MnFeCo (space group I4mm) by PBE (remark: doubtful: the cells may be in different spin or electronic states, so their differences needn't come from the stated change) -> unit cell volume (6 atoms) 65.15 Å³, volume per atom 10.86 Å³
lithium hydrosulfide (space group Ama2) by PBE+D3 -> unit cell volume 183.0 Å³, number of formula units Z 4, volume per atom 15.25 Å³
V3O2 (space group P4/nmm) by r²SCAN -> unit cell volume (Z = 2) 104.2 Å³
Sc3LaN (space group Pm-3m) by RPBE -> unit cell volume 105.8 Å³, number of atoms in the cell 5
Sr2Au2Bi (space group Cmmm) by r²SCAN -> unit cell volume (10 atoms) 284.2 Å³, volume per atom 28.43 Å³
Y8Ni8CuBi7 (space group F-43m) by r²SCAN -> unit cell volume (Z = 4) 2121 Å³, volume per atom 22.09 Å³
Mg4Hf3ZrRh4Ga4 (space group P-43m) by MS0 -> unit cell volume 265.6 Å³, number of atoms in the cell 16
Sr5FeMo4O15 (space group C2/m) by r²SCAN -> unit cell volume (50 atoms) 625.0 Å³
HfPtSSe3 (space group Pm) by PBE+D3(BJ) -> unit cell volume (Z = 1) 128.3 Å³
HfNi2Si2 (space group I4/mmm) by PBE -> unit cell volume (Z = 2) 136.4 Å³
B9O (space group C2/m) by r²SCAN -> unit cell volume 586.4 Å³, number of atoms in the cell 80
Ga6AlSb7 (space group R3) by SevenNet-l3i5 (machine-learned potential) -> unit cell volume (hexagonal axes) 1241 Å³, number of atoms in the cell 42, volume per atom 29.55 Å³